Q: What does r2SCAN give for La4RhAl12 (space group Im-3m)?
A: The distance to the convex hull is 84 meV per atom, the E_coh per atom is 4.28 eV/atom, the DOS(EF) is 0.32 per eV per atom, the γ_bare is 12.9 mJ/(mol K²) and the density is 4.61 g/cc.

Task: estimate the r2SCAN result for ScNi5B2 (space group Immm, no. 71).
Answer: distance to the convex hull 33 meV per atom, E_coh per atom 5.40 eV/atom, DOS(EF) 0.57 per eV per atom, γ_bare 10.72 mJ/(mol K²) and density 7.18 g/cc

Task: estimate the PBEsol+DMFT result for ScRhNiLi (space group F-43m, no. 216).
Answer: electronic specific-heat coefficient γ 3.756 mJ/(mol K²)

Q: What does r2SCAN give for PdPtS2 (space group Pmmm, no. 47)?
A: The CV at 50 K is 22.8 J/(mol K), the CV at 100 K is 46.4 J/(mol K), the CV at 200 K is 75.6 J/(mol K), the CV at 298 K is 86.8 J/(mol K), the CV at 600 K is 96.4 J/(mol K) and the CV at 1000 K is 98.4 J/(mol K).

Task: estimate the r2SCAN result for MoSi2-type Zr2Pd (space group I4/mmm).
Answer: min. optical phonon freq. at Γ (imag. as negative) 117.2 cm^-1, αV/3 (300 K) 10.19 ppm/°C, Grüneisen parameter at 300 K 1.953, Cp at 300 K 74.70 J/(mol K) and entropy at 298.15 K 118.44 J/(mol K)

Task: estimate the r²SCAN+U, quasi-harmonic to first order, at constant pressure, with the electrons' part, if any result for MgFeTi4O10 (space group Amm2, no. 38).
Answer: r2SCAN+U isobaric heat capacity at 300 K 301 J/(mol K)

Task: estimate the r2SCAN result for Cu2Al3 (space group P-3m1, no. 164).
Answer: CV at 50 K 21.0 J/(mol K), CV at 100 K 61.0 J/(mol K), CV at 200 K 100.0 J/(mol K), CV at 298 K 112.5 J/(mol K), CV at 600 K 121.5 J/(mol K) and CV at 1000 K 123.5 J/(mol K)

Q: What does r2SCAN give for Zn2Ge3O8 (space group P4332, no. 212)?
A: The vibrational contribution to the entropy at 50 K is 9 J/(mol K), the vibrational contribution to the entropy at 100 K is 44 J/(mol K), the vibrational contribution to the entropy at 200 K is 131 J/(mol K), the vibrational contribution to the entropy at 298 K is 213 J/(mol K), the vibrational contribution to the entropy at 600 K is 400 J/(mol K) and the vibrational contribution to the entropy at 1000 K is 556 J/(mol K).

Task: estimate the r²SCAN+rVV10 result for melt-quenched amorphous SiMgON (30.4 at.% Si, 6.7 at.% Mg, 53.4 at.% O and 9.4 at.% N) (remark: a learned potential made the glass; the cells have voids).
Answer: vibrational entropy at 300 K 1.64 k_B per atom and zero-point energy (ZPE) 101 meV per atom

Task: estimate the PET-MAD, harmonic, at constant volume, on a structure that the potential relaxed and DFT didn't result for SrC3 (space group P63/mmc, no. 194).
Answer: harmonic vibrational heat capacity at T = 298 K using a machine-learning force field (MLFF) 60.4 J/(mol K)

Q: What does r²SCAN+rVV10 give for Sr2SnSb2 (space group P4/mbm, no. 127)?
A: The distance to the convex hull is 110 meV per atom, the E_coh per atom is 3.42 eV/atom, the DOS(EF) is 0.51 per eV per atom, the γ_bare is 6.00 mJ/(mol K²), the density is 5.53 g/cc and the ΔHf (incl. SOC) is -0.836 eV/atom.

Q: What does r2SCAN give for spinel ZnGa2O4 (space group Fd-3m)?
A: The vibrational contribution to the entropy at 50 K is 4.9 J/(mol K), the vibrational contribution to the entropy at 100 K is 24.5 J/(mol K), the vibrational contribution to the entropy at 200 K is 74.9 J/(mol K), the vibrational contribution to the entropy at 298 K is 121.1 J/(mol K), the vibrational contribution to the entropy at 600 K is 225.4 J/(mol K) and the vibrational contribution to the entropy at 1000 K is 310.1 J/(mol K).

Task: estimate the r²SCAN+rVV10 result for Sr3Cu2Zn2Sb4 (space group P-3m1).
Answer: distance to the convex hull 0.0 meV per atom, E_coh per atom 3.33 eV/atom, DOS(EF) 0.02 per eV per atom, γ_bare 0.7 mJ/(mol K²), density 5.81 g/cc and ΔHf (incl. SOC) -0.724 eV/atom

Q: What does r²SCAN, harmonic give for Ba3PtSb2 (space group Pnma, no. 62)?
A: The DFT (r2SCAN) vibrational entropy at T = 298 K is 302.4 J/(mol K), the highest zone-centre mode frequency from r²SCAN, neglecting LO–TO splitting is 138 cm^-1, the frequency of the leading phonon instability in r²SCAN (negative, 0 if no mode is unstable) is 0 cm^-1, the softest optical mode frequency at the Γ point (r2SCAN, negative for an unstable mode) is 30 cm^-1, the mean phonon wavenumber at the r²SCAN level is 82 cm^-1 and the ZPVE (r²SCAN) is 15.2 meV per atom.

Q: What does r2SCAN give for CaPb3F8 (space group Pm-3m, no. 221)?
A: The αV/3 (300 K) is 21.47 ppm/°C, the Grüneisen parameter at 300 K is 2.201, the Cp at 300 K is 289.9 J/(mol K) and the entropy at 298.15 K is 393.1 J/(mol K).

Task: estimate the PBEsol+DMFT result for a (101) film of TiHg (≈14 Å thick, Hg → Ag substitution at the outermost Hg sites).
Answer: electronic specific-heat coefficient γ 12.036 mJ/(mol K²)